DFT results

[r²SCAN+rVV10] H2SeO3 (P2_12_12_1): pressure derivative of the band gap = -69.5 meV/GPa, calculated band gap volume deformation potential = 1.52 eV, calculated volume deformation potential of the minimum direct band gap = 1.29 eV, bulk modulus −V(∂P/∂V) = 21.9 GPa
[DFT (r2SCAN)] NiAg2Zn3 (Cmmm): enthalpy of formation = -0.08 eV/atom
[hybrid DFT (HSE06)] Ba5As4 (Cmce): calculated Eg^dir = 1.50 eV, calculated band gap including spin-orbit coupling = 1.14 eV
[hybrid DFT (HSE06)] Zr(SeO3)2 (P-3m1): high-frequency dielectric constant = 3.45, refractive index = 1.86, Δn = 0.250, reflectance in the transparent region below the gap = 0.090, αel = 15.0 Å³ per formula unit
[DFT (r2SCAN)] Hf4Ti3Nb (Pmm2): EFG Vzz (Nb) = -2.84 ×10²¹ V/m², Nb-site field-gradient asymmetry parameter = 0.01, absolute value of the nuclear quadrupole coupling constant of niobium = 22.0 MHz, highest ν_NQR(Nb) = 3.67 MHz
[HSE06 with spin–orbit coupling] Sr3Mg2Cu2Sb4 (P-3m1), holes: max. power factor/τ (T = 300 K) = 2.6 ×10¹⁰ W/(m K² s), max. power factor/τ (T = 600 K) = 6.0 ×10¹⁰ W/(m K² s), max. power factor/τ (T = 900 K) = 12 ×10¹⁰ W/(m K² s)
[DFT-PBEsol] CuRh2Pt (I-4m2): room-temperature resistivity = 8.3 μΩ cm
[hybrid DFT (HSE06)] seligmannite PbCuAsS3, geometry optimized with r2SCAN: calculated bandgap = 1.73 eV [observed: band gap 1.33 eV (295 K)]
[r²SCAN+rVV10] a-In31.2Mg11O57.8 (remark: a learned potential made the glass): minimum thermal conductivity κ_min at 300 K from the Cahill model = 0.93 W/m-K, Cahill-Pohl lower limit to the thermal conductivity at high T = 1.0 W/m-K, longitudinal elastic wave speed = 5.17 km s⁻¹, transverse sound speed cT = 2.60 km s⁻¹
[DFT (r2SCAN)] Ni2Cu13 (P-1): average net Bader charge per Ni atom = -0.08 e, average net Bader charge per Cu atom = 0.01 e
[rigid-ion Morse (force field)] ordered Sn0.5Si0.25Ge0.25O2 (Pmma): volume per atom = 10.4 Å³/atom
[DFT (r2SCAN)] a-CuTiNiN (atomic ratio Cu:Ti:Ni:N = 63:14:7:16) (remark: a learned potential made the glass; the alloy has partly unmixed; some cells are partly ordered; this method failed its lab check): thermal conductivity at 300 K = 6.47 W/m-K, κe at 300 K = 5.74 W/m-K, κL(300 K) = 0.73 W/m-K